DFT results

We ran r2SCAN+U on NaNi<sub>2</sub>O<sub>4</sub> [Imma] and found that its phonon mean free path at 50% cumulative lattice thermal conductivity at 300 K (BTE, r2SCAN+U) is 31.1 nm and its four-phonon contribution to the total scattering rate of heat-carrying phonons at 300 K (BTE, r2SCAN+U) is 2.9 %. We ran r2SCAN+U on spinel CoCr<sub>2</sub>O<sub>4</sub> [Fd-3m] and found that its phonon mean free path at 50% cumulative lattice thermal conductivity at 300 K (BTE, r2SCAN+U) is 200.6 nm, its four-phonon contribution to the total scattering rate of heat-carrying phonons at 300 K (BTE, r2SCAN+U) is 3.3 % and its relative increase in r²SCAN+U κ<sub>ph</sub> at T = 300 K with isotope scattering switched off is 0.81 %. We ran r2SCAN+U on NiCr2O7 [P-1] (temperature: 300) and found that its phonon mean free path at 50% cumulative lattice thermal conductivity at 300 K (BTE, r2SCAN+U) is 9.4 nm.